Simulation summary

La2O3, Mg migration by the interstitial mechanism, hexagonal, charge +2 by RPA+ on r2SCAN's orbitals (remark: The lowest form's or the saddle's largest moves, in the smaller cell and then in HSE06, add up to over 0.8 Å, so HSE06's value is less sure; this method missed its lab check) => migration barrier (within the (0 0 1) plane) 0.76 eV
orthorhombic perovskite RhSmO3 by r2SCAN meta-GGA => rms displacement at 298 K (Sm, a) 0.061 Å, rms displacement at 298 K (Sm, b) 0.069 Å, rms displacement at 298 K (Sm, c) 0.069 Å, rms displacement at 298 K (Rh, a) 0.052 Å, rms displacement at 298 K (Rh, b) 0.054 Å, rms displacement at 298 K (Rh, c) 0.056 Å
Ti4GeN3 (space group #194) by r2SCAN+DMFT at 600 K => magnetic ions' share of the states at the poorer edge of the gap by DMFT, taken as 0 if there is no gap or a wide band sets it 0.00 %
CrP (space group #62) by r2SCAN meta-GGA => largest atomic moment 2.32 μB, magnetisation 0.00 T, size of the spin polarisation at Fermi level 0.00 %, lead of parallel spins over the best other order -70 meV per magnetic atom
PdLiRb2Br6 (space group #166) by r2SCAN+rVV10 => magnetisation 0.041 T, spin polarisation at Fermi level 99 %
Sc2OS (space group R-3m) by DFT (PBEsol) => lowest optical phonon at the zone centre (negative if imaginary) 216.8 cm⁻¹
TiScY2Ge2 (space group #49) by r2SCAN meta-GGA => largest atomic moment 1.05 μB, magnetisation 0.04 T, size of the spin polarisation at Fermi level 28 %, lead of parallel spins over the best other order -15 meV per magnetic atom
HgCu2SiSe2S2 (space group #5), temperature: 600, carriers: electrons, doping: 19 by AMSET, without screening, in r2SCAN with spin-orbit coupling => mobility of electrons at 600 K by AMSET 128 cm²/(V s), Seebeck coefficient with 10¹⁹ electrons per cm³ at 600 K by AMSET -162 μV/K, peak power factor with electrons at 600 K by AMSET 4.1 μW/(cm K²)